{"formula": "Ir2 Ta1 Zn1", "sg": "#139", "xc": "DFT (r2SCAN)", "mean ε2 over 800–2500 nm (interband only, no Drude term)": 7.6}
{"formula": "YMoB3", "sg": "P21/m", "xc": "DFT (r2SCAN)", "mean ε2 over 800–2500 nm (interband only, no Drude term)": 33}
{"formula": "Sb1 Sc2", "sg": "#129", "xc": "DFT (r2SCAN)", "mean ε2 over 800–2500 nm (interband only, no Drude term)": 20}
{"formula": "Al1 Au6 Ga2", "sg": "#189", "xc": "DFT (r2SCAN)", "mean ε2 over 800–2500 nm (interband only, no Drude term)": 54}
{"formula": "N1 Nb1 Pt1 Ti2", "sg": "#123", "xc": "DFT (r2SCAN)", "mean ε2 over 800–2500 nm (interband only, no Drude term)": 37}
{"formula": "B2 Ir2 Pr1", "sg": "#70", "xc": "DFT (r2SCAN)", "mean ε2 over 800–2500 nm (interband only, no Drude term)": 19}
{"formula": "Ba2 In2 Mg1 Sb4", "sg": "#12", "xc": "r²SCAN+rVV10", "mean ε2 over 800–2500 nm (interband only, no Drude term)": 7.4}
{"formula": "Ir1 La8 S3 Se4", "sg": "#166", "xc": "r²SCAN+rVV10", "mean ε2 over 800–2500 nm (interband only, no Drude term)": 25}
{"formula": "Au1 Pd8 Y3", "sg": "#160", "xc": "DFT (r2SCAN)", "mean ε2 over 800–2500 nm (interband only, no Drude term)": 43}
{"formula": "C3 Mo2 Pr2", "sg": "#14", "xc": "DFT (r2SCAN)", "mean ε2 over 800–2500 nm (interband only, no Drude term)": 29}
{"formula": "Co1 Ga4 Ge2 Y2", "sg": "#139", "xc": "DFT (r2SCAN)", "mean ε2 over 800–2500 nm (interband only, no Drude term)": 22}
{"formula": "Ba3Pb5", "sg": "Cmcm", "xc": "DFT (r2SCAN)", "mean ε2 over 800–2500 nm (interband only, no Drude term)": 23}
{"formula": "Cu2 In1 Pd3", "sg": "#65", "xc": "DFT (r2SCAN)", "mean ε2 over 800–2500 nm (interband only, no Drude term)": 22}
{"formula": "Pd8Te", "sg": "I4/mmm", "xc": "DFT (r2SCAN)", "mean ε2 over 800–2500 nm (interband only, no Drude term)": 65}
{"formula": "Fe1 Ni3", "sg": "#139", "xc": "DFT (r2SCAN)", "mean ε2 over 800–2500 nm (interband only, no Drude term)": 28}
{"formula": "Au1 Ca1 Sn2", "sg": "#63", "xc": "DFT (r2SCAN)", "mean ε2 over 800–2500 nm (interband only, no Drude term)": 31}
{"formula": "Ge1 P2 S3 Y6", "sg": "#12", "xc": "DFT (r2SCAN)", "mean ε2 over 800–2500 nm (interband only, no Drude term)": 2.3}
{"formula": "Ir5 Mg1 Ta4", "sg": "#123", "xc": "DFT (r2SCAN)", "mean ε2 over 800–2500 nm (interband only, no Drude term)": 16}
{"formula": "Ag3 Au4 Pd2", "sg": "#12", "xc": "DFT (r2SCAN)", "mean ε2 over 800–2500 nm (interband only, no Drude term)": 30}
{"formula": "Os2 Si2 Y1", "sg": "#139", "xc": "DFT (r2SCAN)", "mean ε2 over 800–2500 nm (interband only, no Drude term)": 24}
{"formula": "As1 Hf4 Ni2 Sb1", "sg": "#6", "xc": "DFT (r2SCAN)", "mean ε2 over 800–2500 nm (interband only, no Drude term)": 33}
{"formula": "Mn1 Rh2 Sc1", "sg": "#123", "xc": "DFT (r2SCAN)", "mean ε2 over 800–2500 nm (interband only, no Drude term)": 32}
{"formula": "C2 Ga2 Nb1 Ta3", "sg": "#156", "xc": "DFT (r2SCAN)", "mean ε2 over 800–2500 nm (interband only, no Drude term)": 24}
{"formula": "Cu1 Ir5 Ti6", "sg": "#71", "xc": "DFT (r2SCAN)", "mean ε2 over 800–2500 nm (interband only, no Drude term)": 31}